{"formula": "CrMnP2", "sg": "Pmc21", "xc": "r²SCAN", "Cr 3d projected DOS at the Fermi level (states/eV per Cr atom)": 0.52, "Mn 3d projected DOS at the Fermi level (states/eV per Mn atom)": 0.75, "P 3p projected DOS at the Fermi level (states/eV per P atom)": 0.21}
{"formula": "LaCoSn2", "sg": "Cmcm", "xc": "r²SCAN", "La 5d projected DOS at the Fermi level (states/eV per La atom)": 0.34, "La 4f projected DOS at the Fermi level (states/eV per La atom)": 0.063, "Co 3d projected DOS at the Fermi level (states/eV per Co atom)": 0.73, "Sn 5s projected DOS at the Fermi level (states/eV per Sn atom)": 0.026, "Sn 5p projected DOS at the Fermi level (states/eV per Sn atom)": 0.18}
{"formula": "CaY2Ir2", "sg": "P4/mbm", "xc": "r²SCAN", "Ca 3d projected DOS at the Fermi level (states/eV per Ca atom)": 0.25, "Y 4d projected DOS at the Fermi level (states/eV per Y atom)": 0.44, "Ir 5d projected DOS at the Fermi level (states/eV per Ir atom)": 0.34}
{"formula": "LaIrPtGa5", "sg": "Imm2", "xc": "r²SCAN", "La 5d projected DOS at the Fermi level (states/eV per La atom)": 0.32, "La 4f projected DOS at the Fermi level (states/eV per La atom)": 0.12, "Ir 5d projected DOS at the Fermi level (states/eV per Ir atom)": 0.39, "Pt 5d projected DOS at the Fermi level (states/eV per Pt atom)": 0.16, "Ga 4s projected DOS at the Fermi level (states/eV per Ga atom)": 0.039, "Ga 4p projected DOS at the Fermi level (states/eV per Ga atom)": 0.21}
{"formula": "Ti5VRu4", "sg": "P4/mmm", "xc": "r²SCAN", "Ti 3d projected DOS at the Fermi level (states/eV per Ti atom)": 0.55, "V 3d projected DOS at the Fermi level (states/eV per V atom)": 0.89, "Ru 4d projected DOS at the Fermi level (states/eV per Ru atom)": 0.14}
{"formula": "Ir2ZnIn", "sg": "Fm-3m", "xc": "r²SCAN", "Ir 5d projected DOS at the Fermi level (states/eV per Ir atom)": 0.35, "Zn 3d projected DOS at the Fermi level (states/eV per Zn atom)": 0.013, "In 5s projected DOS at the Fermi level (states/eV per In atom)": 0.022, "In 5p projected DOS at the Fermi level (states/eV per In atom)": 0.13}
{"formula": "ordered In2.5Ga0.5Bi", "sg": "Pbam", "xc": "r2SCAN+rVV10", "In 5s projected DOS at the Fermi level (states/eV per In atom)": 0.14, "In 5p projected DOS at the Fermi level (states/eV per In atom)": 0.29, "Ga 4s projected DOS at the Fermi level (states/eV per Ga atom)": 0.13, "Ga 4p projected DOS at the Fermi level (states/eV per Ga atom)": 0.27, "Bi 6s projected DOS at the Fermi level (states/eV per Bi atom)": 0.046, "Bi 6p projected DOS at the Fermi level (states/eV per Bi atom)": 0.49}
{"formula": "Ba5Zn4Al", "sg": "P4/mmm", "xc": "r²SCAN", "Ba 5d projected DOS at the Fermi level (states/eV per Ba atom)": 0.81, "Zn 3d projected DOS at the Fermi level (states/eV per Zn atom)": 0.005, "Al 3p projected DOS at the Fermi level (states/eV per Al atom)": 0.79}
{"formula": "ZrNbCu2Si4", "sg": "P4mm", "xc": "r²SCAN", "Zr 4d projected DOS at the Fermi level (states/eV per Zr atom)": 0.38, "Nb 4d projected DOS at the Fermi level (states/eV per Nb atom)": 0.39, "Cu 3d projected DOS at the Fermi level (states/eV per Cu atom)": 0.045, "Si 3p projected DOS at the Fermi level (states/eV per Si atom)": 0.11}
{"formula": "TiNbNi", "sg": "Ima2", "xc": "r²SCAN", "Ti 3d projected DOS at the Fermi level (states/eV per Ti atom)": 1.17, "Nb 4d projected DOS at the Fermi level (states/eV per Nb atom)": 1.00, "Ni 3d projected DOS at the Fermi level (states/eV per Ni atom)": 0.34}
{"formula": "Ti3SnH", "sg": "Pm-3m", "xc": "r²SCAN", "Ti 3d projected DOS at the Fermi level (states/eV per Ti atom)": 1.32, "Sn 5s projected DOS at the Fermi level (states/eV per Sn atom)": 0.013, "Sn 5p projected DOS at the Fermi level (states/eV per Sn atom)": 0.28, "H 1s projected DOS at the Fermi level (states/eV per H atom)": 0.005}
{"formula": "MoNi2Pt2", "sg": "C2/m", "xc": "r²SCAN", "Mo 4d projected DOS at the Fermi level (states/eV per Mo atom)": 0.87, "Ni 3d projected DOS at the Fermi level (states/eV per Ni atom)": 0.78, "Pt 5d projected DOS at the Fermi level (states/eV per Pt atom)": 0.53}
{"formula": "Y11Ir5O28", "sg": "P1", "xc": "r²SCAN", "Y 4d projected DOS at the Fermi level (states/eV per Y atom)": 0.016, "Ir 5d projected DOS at the Fermi level (states/eV per Ir atom)": 0.63, "O 2p projected DOS at the Fermi level (states/eV per O atom)": 0.066}
{"formula": "LaNiRhGaSn", "sg": "P4/nmm", "xc": "r²SCAN", "La 5d projected DOS at the Fermi level (states/eV per La atom)": 0.90, "La 4f projected DOS at the Fermi level (states/eV per La atom)": 0.089, "Ni 3d projected DOS at the Fermi level (states/eV per Ni atom)": 0.57, "Rh 4d projected DOS at the Fermi level (states/eV per Rh atom)": 0.41, "Ga 4s projected DOS at the Fermi level (states/eV per Ga atom)": 0.029, "Ga 4p projected DOS at the Fermi level (states/eV per Ga atom)": 0.66}
{"formula": "Ca8Mg2Ni", "sg": "C2/m", "xc": "r²SCAN", "Ca 3d projected DOS at the Fermi level (states/eV per Ca atom)": 0.80, "Ni 3d projected DOS at the Fermi level (states/eV per Ni atom)": 0.25}
{"formula": "Zr4RhIr", "sg": "I422", "xc": "r²SCAN", "Zr 4d projected DOS at the Fermi level (states/eV per Zr atom)": 1.26, "Rh 4d projected DOS at the Fermi level (states/eV per Rh atom)": 0.44, "Ir 5d projected DOS at the Fermi level (states/eV per Ir atom)": 0.45}
{"formula": "CaY2Al", "sg": "Immm", "xc": "r²SCAN", "Ca 3d projected DOS at the Fermi level (states/eV per Ca atom)": 0.29, "Y 4d projected DOS at the Fermi level (states/eV per Y atom)": 0.68, "Al 3p projected DOS at the Fermi level (states/eV per Al atom)": 0.30}
{"formula": "ordered La3In0.5Ga0.5", "sg": "P4/mmm", "xc": "r²SCAN", "La 5d projected DOS at the Fermi level (states/eV per La atom)": 1.26, "La 4f projected DOS at the Fermi level (states/eV per La atom)": 0.14, "In 5s projected DOS at the Fermi level (states/eV per In atom)": 0.008, "In 5p projected DOS at the Fermi level (states/eV per In atom)": 0.64, "Ga 4s projected DOS at the Fermi level (states/eV per Ga atom)": 0.008, "Ga 4p projected DOS at the Fermi level (states/eV per Ga atom)": 0.67}
{"formula": "Ca3RhAg2", "sg": "Cmmm", "xc": "r²SCAN", "Ca 3d projected DOS at the Fermi level (states/eV per Ca atom)": 0.31, "Rh 4d projected DOS at the Fermi level (states/eV per Rh atom)": 0.42, "Ag 4d projected DOS at the Fermi level (states/eV per Ag atom)": 0.023}
{"formula": "Pd2Pt8Ga", "sg": "C2/m", "xc": "r²SCAN", "Pd 4d projected DOS at the Fermi level (states/eV per Pd atom)": 1.04, "Pt 5d projected DOS at the Fermi level (states/eV per Pt atom)": 1.12, "Ga 4s projected DOS at the Fermi level (states/eV per Ga atom)": 0.060, "Ga 4p projected DOS at the Fermi level (states/eV per Ga atom)": 0.12}
{"formula": "Ta2GeC", "sg": "R3m", "xc": "r²SCAN", "Ta 5d projected DOS at the Fermi level (states/eV per Ta atom)": 0.27, "Ge 4s projected DOS at the Fermi level (states/eV per Ge atom)": 0.023, "Ge 4p projected DOS at the Fermi level (states/eV per Ge atom)": 0.23, "C 2p projected DOS at the Fermi level (states/eV per C atom)": 0.10}
{"formula": "LaRuB4", "sg": "Pbam", "xc": "r²SCAN", "La 5d projected DOS at the Fermi level (states/eV per La atom)": 0.084, "La 4f projected DOS at the Fermi level (states/eV per La atom)": 0.028, "Ru 4d projected DOS at the Fermi level (states/eV per Ru atom)": 0.35, "B 2p projected DOS at the Fermi level (states/eV per B atom)": 0.058}
{"formula": "Ca2AgZn2", "sg": "C2/c", "xc": "r²SCAN", "Ca 3d projected DOS at the Fermi level (states/eV per Ca atom)": 0.75, "Ag 4d projected DOS at the Fermi level (states/eV per Ag atom)": 0.038, "Zn 3d projected DOS at the Fermi level (states/eV per Zn atom)": 0.007}
{"formula": "VSnSb", "sg": "Fmmm", "xc": "r²SCAN", "V 3d projected DOS at the Fermi level (states/eV per V atom)": 0.54, "Sn 5s projected DOS at the Fermi level (states/eV per Sn atom)": 0.035, "Sn 5p projected DOS at the Fermi level (states/eV per Sn atom)": 0.15, "Sb 5s projected DOS at the Fermi level (states/eV per Sb atom)": 0.017, "Sb 5p projected DOS at the Fermi level (states/eV per Sb atom)": 0.22}
{"formula": "RhSn2", "sg": "Cmce", "xc": "r²SCAN", "Rh 4d projected DOS at the Fermi level (states/eV per Rh atom)": 0.33, "Sn 5s projected DOS at the Fermi level (states/eV per Sn atom)": 0.052, "Sn 5p projected DOS at the Fermi level (states/eV per Sn atom)": 0.20}
{"formula": "ordered Ba0.5Ca1.5Zn", "sg": "P4mm", "xc": "r²SCAN", "Ba 5d projected DOS at the Fermi level (states/eV per Ba atom)": 1.10, "Ca 3d projected DOS at the Fermi level (states/eV per Ca atom)": 0.60, "Zn 3d projected DOS at the Fermi level (states/eV per Zn atom)": 0.005}
{"formula": "YMg4Ag2", "sg": "Cmmm", "xc": "r²SCAN", "Y 4d projected DOS at the Fermi level (states/eV per Y atom)": 1.25, "Ag 4d projected DOS at the Fermi level (states/eV per Ag atom)": 0.041}
{"formula": "ScIn2F6", "sg": "P-1", "xc": "r²SCAN", "Sc 3d projected DOS at the Fermi level (states/eV per Sc atom)": 0.008, "In 5s projected DOS at the Fermi level (states/eV per In atom)": 0.11, "In 5p projected DOS at the Fermi level (states/eV per In atom)": 0.091, "F 2p projected DOS at the Fermi level (states/eV per F atom)": 0.012}
{"formula": "Ni2PdZn4", "sg": "I4/mmm", "xc": "r²SCAN", "Ni 3d projected DOS at the Fermi level (states/eV per Ni atom)": 0.52, "Pd 4d projected DOS at the Fermi level (states/eV per Pd atom)": 0.13, "Zn 3d projected DOS at the Fermi level (states/eV per Zn atom)": 0.006}
{"formula": "Ti5Ag", "sg": "Cmmm", "xc": "r²SCAN", "Ti 3d projected DOS at the Fermi level (states/eV per Ti atom)": 0.63, "Ag 4d projected DOS at the Fermi level (states/eV per Ag atom)": 0.059}
{"formula": "Ti8C3ON4", "sg": "R-3m", "xc": "r²SCAN", "Ti 3d projected DOS at the Fermi level (states/eV per Ti atom)": 0.57, "C 2p projected DOS at the Fermi level (states/eV per C atom)": 0.089, "O 2p projected DOS at the Fermi level (states/eV per O atom)": 0.094, "N 2p projected DOS at the Fermi level (states/eV per N atom)": 0.089}
{"formula": "Cu2PtAl", "sg": "I-4m2", "xc": "r²SCAN", "Cu 3d projected DOS at the Fermi level (states/eV per Cu atom)": 0.12, "Pt 5d projected DOS at the Fermi level (states/eV per Pt atom)": 0.24, "Al 3p projected DOS at the Fermi level (states/eV per Al atom)": 0.41}